Task: estimate the r2SCAN result for NiB on F-terminated diamond(110).
Answer: interface energy E_int -2.70 J m-2

Task: estimate the r2SCAN result for a film of Ta2Si on diamond (100).
Answer: interface energy E_int 4.01 J m-2

Q: What does r2SCAN give for a film of Ni4B3 on GaN (10-10)?
A: The interface energy E_int is 1.72 J m-2.

Q: What does r2SCAN give for a film of CoZn13 on Si (100)?
A: The interface energy E_int is 0.94 J m-2.

Q: What does r2SCAN give for a film of W on AlGaN2 (0001)?
A: The interface energy E_int is 2.06 J m-2.

Q: What does r2SCAN give for Ru2Si on Si(111), with segregated P?
A: The interface energy E_int is 0.09 J m-2.

Task: estimate the r2SCAN result for a film of Sc on 3C-SiC (100).
Answer: interface energy E_int 0.15 J m-2

Task: estimate the r2SCAN result for a film of LaTe on β-Ga2O3 (001).
Answer: interface energy E_int -2.48 J m-2